DFT results

r2SCAN predicts that the (010) facet of Fe2Hf3Si3 (space group Cmcm) (top layer 2 Hf, then 2 Si) has a moment within spheres of topmost atoms (Fe) of 1.91 μB.
r2SCAN gives the (010) facet of RuTiO4 (space group Cmmm) (top layer O, then TiRuO2) a moment within spheres of topmost atoms (Ru) of 1.15 μB.
r2SCAN+U gives the (10-10) facet of CoZnMgF6 (space group P-31c) (top layer ZnF2 (out of ZnCoF4), then CoF2 (out of ZnCoF4) and Mg2F4) a moment within spheres of topmost atoms (Co) of 2.64 μB.
r2SCAN+U gives the (01-15) facet of MnCa4F10 (space group R-3m) (top layer 5 F, then Ca4Mn) a moment within spheres of topmost atoms (Mn) of 4.32 μB.
r2SCAN gives the (211) surface of Cu3(AsF6)F6 (space group Im-3m) (ending in half a plane of Cu over F) a moment within spheres of topmost atoms (Cu) of 0.65 μB.
r2SCAN predicts that the (110) facet of Pd4Mn (space group I4/m) (top layer a half-occupied layer of Mn, then Pd) has a moment within spheres of topmost atoms (Mn) of 4.26 μB.
r2SCAN gives the (130) surface of Cr3GeC (space group Cmcm) (ending in Ge over 3 Cr) a moment within spheres of topmost atoms (Cr) of 2.48 μB.
r2SCAN predicts that the (103) facet of Co2SrAs2 (space group I4/mmm) (top layer Co, then As) has a moment within spheres of topmost atoms (Co) of 1.79 μB.
r2SCAN gives the (110) facet of Sn3Ce (space group Pm-3m) (top layer a half-occupied layer of Sn, then CeSn) a moment within spheres of topmost atoms (Ce) of 1.02 μB.
r2SCAN predicts that the (100) facet of cubic Laves phase Co2Ta (top layer a half-occupied layer of Ta, then 2 Co) has a moment within spheres of topmost atoms (Co) of 1.73 μB.
r2SCAN gives the (0001) surface of hexagonal MnNiGe (space group P63/mmc) (ending in half a plane of Mn over NiGe) a moment within spheres of topmost atoms (Mn) of 4.04 μB.
r2SCAN+U gives the (0001) facet of CaFe2O7B2 (space group R32) (top layer a half-occupied layer of Ca, then O3B) a moment within spheres of topmost atoms (Fe) of 3.69 μB.